TiVAs2 (space group P-3m1), double counting: fixed, kelvin: 600
functional: PBEsol+DMFT at 600 K with a fixed double counting, paramagnetic
charge gap of the paramagnetic DMFT solution: 0.0 eV
m*/m_DFT from DMFT: 2.7
electronic specific heat coefficient γ per formula unit from dynamical mean-field theory: 23.5 mJ/(mol K²)
maximum persistent local moment μ_loc (one Cartesian component, paramagnetic DMFT): 1.6 μB
largest instantaneous local magnetic moment along one axis from DMFT: 2.35 μB